Calculated properties

| compound | space group | functional | work of adhesion to MgO(001) (r2SCAN) [J/m2] |
|---|---|---|---|
| ZnBeGe2As4 | I-42m | r2SCAN | 0.22 |